In2SeS2 (space group I41md) was studied in a fit to the RPA's screening (on r²SCAN's bands), where its inverse range of the screening equals 1.16 Å⁻¹.
Within a fit to the RPA's screening (on r²SCAN's bands), Mg3Se2S (space group P-3m1) is found to have an inverse range of the screening of 1.24 Å⁻¹.